At the r2SCAN meta-GGA level, ZnAl4 (No. 87) shows a Zn-3d N(E_F) per eV per Zn atom of 0.018 and an Al-3p N(E_F) per eV per Al atom of 0.26.

At the r2SCAN meta-GGA level, EuRh3B2 (No. 191) shows a Eu-5d N(E_F) per eV per Eu atom of 0.16, a Eu-4f N(E_F) per eV per Eu atom of 1.19, a Rh-4d N(E_F) per eV per Rh atom of 0.26 and a B-2p N(E_F) per eV per B atom of 0.13.

At the r2SCAN meta-GGA level, Fe2Ni9Sn (No. 123) shows a Fe-3d N(E_F) per eV per Fe atom of 0.14, a Ni-3d N(E_F) per eV per Ni atom of 0.59, a Sn-5s N(E_F) per eV per Sn atom of 0.040 and a Sn-5p N(E_F) per eV per Sn atom of 0.20.

According to r2SCAN meta-GGA, V2Te3 (No. 11) has a V-3d N(E_F) per eV per V atom of 0.29, a Te-5s N(E_F) per eV per Te atom of 0.002 and a Te-5p N(E_F) per eV per Te atom of 0.063.

According to r2SCAN meta-GGA, FeNi (No. 187) has a Fe-3d N(E_F) per eV per Fe atom of 0.49 and a Ni-3d N(E_F) per eV per Ni atom of 0.54.

According to r2SCAN meta-GGA, Sr3SbO6 (No. 148) has a Sr-4d N(E_F) per eV per Sr atom of 0.070, a Sb-5s N(E_F) per eV per Sb atom of 0.001, a Sb-5p N(E_F) per eV per Sb atom of 0.002 and an O-2p N(E_F) per eV per O atom of 1.13.

According to r2SCAN meta-GGA, Ti3Fe4Zn (No. 123) has a Ti-3d N(E_F) per eV per Ti atom of 0.38, a Fe-3d N(E_F) per eV per Fe atom of 0.50 and a Zn-3d N(E_F) per eV per Zn atom of 0.012.

According to r2SCAN meta-GGA, Sr3AuGa3Ge2 (No. 189) has a Sr-4d N(E_F) per eV per Sr atom of 0.16, an Au-5d N(E_F) per eV per Au atom of 0.060, a Ga-4s N(E_F) per eV per Ga atom of 0.063, a Ga-4p N(E_F) per eV per Ga atom of 0.18, a Ge-4s N(E_F) per eV per Ge atom of 0.022 and a Ge-4p N(E_F) per eV per Ge atom of 0.24.

At the r2SCAN meta-GGA level, NiPtSb4 (No. 10) shows a Ni-3d N(E_F) per eV per Ni atom of 0.40, a Pt-5d N(E_F) per eV per Pt atom of 0.16, a Sb-5s N(E_F) per eV per Sb atom of 0.056 and a Sb-5p N(E_F) per eV per Sb atom of 0.27.

At the r2SCAN+U+rVV10 level, Ag3Mn2Br8 (No. 12) shows an Ag-4d N(E_F) per eV per Ag atom of 0.66, a Mn-3d N(E_F) per eV per Mn atom of 0.077 and a Br-4p N(E_F) per eV per Br atom of 0.51.

According to r2SCAN meta-GGA, HfZn2Ga2 (No. 63) has a Hf-5d N(E_F) per eV per Hf atom of 0.69, a Zn-3d N(E_F) per eV per Zn atom of 0.008, a Ga-4s N(E_F) per eV per Ga atom of 0.022 and a Ga-4p N(E_F) per eV per Ga atom of 0.17.

At the r2SCAN meta-GGA level, FeAgZn4 (No. 123) shows a Fe-3d N(E_F) per eV per Fe atom of 0.62, an Ag-4d N(E_F) per eV per Ag atom of 0.025 and a Zn-3d N(E_F) per eV per Zn atom of 0.006.

At the r2SCAN meta-GGA level, Ru2ZnGe (No. 225) shows a Ru-4d N(E_F) per eV per Ru atom of 1.48, a Zn-3d N(E_F) per eV per Zn atom of 0.055, a Ge-4s N(E_F) per eV per Ge atom of 0.040 and a Ge-4p N(E_F) per eV per Ge atom of 0.14.

According to r2SCAN meta-GGA, Sc3PtO (No. 63) has a Sc-3d N(E_F) per eV per Sc atom of 0.96, a Pt-5d N(E_F) per eV per Pt atom of 0.17 and an O-2p N(E_F) per eV per O atom of 0.024.

At the r2SCAN+rVV10 level, SrIrSb (No. 12) shows a Sr-4d N(E_F) per eV per Sr atom of 0.13, an Ir-5d N(E_F) per eV per Ir atom of 0.37, a Sb-5s N(E_F) per eV per Sb atom of 0.020 and a Sb-5p N(E_F) per eV per Sb atom of 0.27.

At the r2SCAN meta-GGA level, SrRh2SiP (No. 107) shows a Sr-4d N(E_F) per eV per Sr atom of 0.37, a Rh-4d N(E_F) per eV per Rh atom of 0.62, a Si-3p N(E_F) per eV per Si atom of 0.21 and a P-3p N(E_F) per eV per P atom of 0.41.

According to r2SCAN meta-GGA, Sc3Ni20P6 (Fm-3m) has a Sc-3d N(E_F) per eV per Sc atom of 0.34, a Ni-3d N(E_F) per eV per Ni atom of 0.39 and a P-3p N(E_F) per eV per P atom of 0.19.

At the r2SCAN meta-GGA level, SrCa2Zn2In2 (No. 166) shows a Sr-4d N(E_F) per eV per Sr atom of 0.35, a Ca-3d N(E_F) per eV per Ca atom of 0.43, a Zn-3d N(E_F) per eV per Zn atom of 0.006, an In-5s N(E_F) per eV per In atom of 0.007 and an In-5p N(E_F) per eV per In atom of 0.35.

According to r2SCAN meta-GGA, Mg2Pd2Ga (No. 15) has a Pd-4d N(E_F) per eV per Pd atom of 0.16, a Ga-4s N(E_F) per eV per Ga atom of 0.067 and a Ga-4p N(E_F) per eV per Ga atom of 0.64.

According to r2SCAN+rVV10, Y6As2Te3S (C2/m) has an Y-4d N(E_F) per eV per Y atom of 0.55, an As-4s N(E_F) per eV per As atom of 0.005, an As-4p N(E_F) per eV per As atom of 0.051, a Te-5s N(E_F) per eV per Te atom of 0.004, a Te-5p N(E_F) per eV per Te atom of 0.072 and a S-3p N(E_F) per eV per S atom of 0.044.

According to r2SCAN meta-GGA, HfTaMn4 (P-6m2) has a Hf-5d N(E_F) per eV per Hf atom of 0.43, a Ta-5d N(E_F) per eV per Ta atom of 0.56 and a Mn-3d N(E_F) per eV per Mn atom of 0.38.

According to r2SCAN meta-GGA, Ag2Nb3AsS6 (Amm2) has an Ag-4d N(E_F) per eV per Ag atom of 0.25, a Nb-4d N(E_F) per eV per Nb atom of 1.09, an As-4s N(E_F) per eV per As atom of 0.027, an As-4p N(E_F) per eV per As atom of 1.52 and a S-3p N(E_F) per eV per S atom of 0.20.

At the r2SCAN meta-GGA level, Ba8Sn2Ge (No. 12) shows a Ba-5d N(E_F) per eV per Ba atom of 0.40, a Sn-5s N(E_F) per eV per Sn atom of 0.019, a Sn-5p N(E_F) per eV per Sn atom of 0.15, a Ge-4s N(E_F) per eV per Ge atom of 0.009 and a Ge-4p N(E_F) per eV per Ge atom of 0.24.

According to r2SCAN meta-GGA, AgZnAl (No. 156) has an Ag-4d N(E_F) per eV per Ag atom of 0.035, a Zn-3d N(E_F) per eV per Zn atom of 0.004 and an Al-3p N(E_F) per eV per Al atom of 0.25.

According to r2SCAN meta-GGA, Sr2ZnSi3 (No. 69) has a Sr-4d N(E_F) per eV per Sr atom of 0.67, a Zn-3d N(E_F) per eV per Zn atom of 0.012 and a Si-3p N(E_F) per eV per Si atom of 0.21.

According to r2SCAN meta-GGA, Ag2InGa2 (No. 12) has an Ag-4d N(E_F) per eV per Ag atom of 0.053, an In-5s N(E_F) per eV per In atom of 0.12, an In-5p N(E_F) per eV per In atom of 0.33, a Ga-4s N(E_F) per eV per Ga atom of 0.077 and a Ga-4p N(E_F) per eV per Ga atom of 0.35.

According to r2SCAN meta-GGA, CaMg4Cu (No. 51) has a Ca-3d N(E_F) per eV per Ca atom of 0.63 and a Cu-3d N(E_F) per eV per Cu atom of 0.041.

According to r2SCAN meta-GGA, ScHfAl6 (No. 123) has a Sc-3d N(E_F) per eV per Sc atom of 0.42, a Hf-5d N(E_F) per eV per Hf atom of 0.47 and an Al-3p N(E_F) per eV per Al atom of 0.14.

At the r2SCAN+rVV10 level, CaInGaBi (No. 47) shows a Ca-3d N(E_F) per eV per Ca atom of 0.26, an In-5s N(E_F) per eV per In atom of 0.11, an In-5p N(E_F) per eV per In atom of 0.34, a Ga-4s N(E_F) per eV per Ga atom of 0.094, a Ga-4p N(E_F) per eV per Ga atom of 0.36 and a Bi-6s N(E_F) per eV per Bi atom of 0.041.

At the r2SCAN meta-GGA level, Ag4SbTe (No. 123) shows an Ag-4d N(E_F) per eV per Ag atom of 0.052, a Sb-5s N(E_F) per eV per Sb atom of 0.033, a Sb-5p N(E_F) per eV per Sb atom of 0.62, a Te-5s N(E_F) per eV per Te atom of 0.007 and a Te-5p N(E_F) per eV per Te atom of 0.18.

According to r2SCAN meta-GGA, LaRhP2 (No. 166) has a La-5d N(E_F) per eV per La atom of 0.021, a La-4f N(E_F) per eV per La atom of 0.002, a Rh-4d N(E_F) per eV per Rh atom of 0.019 and a P-3p N(E_F) per eV per P atom of 0.007.

According to r2SCAN+rVV10, Cs3CdBr6 (Cmc21) has a Cd-4d N(E_F) per eV per Cd atom of 0.00 and a Br-4p N(E_F) per eV per Br atom of 0.073.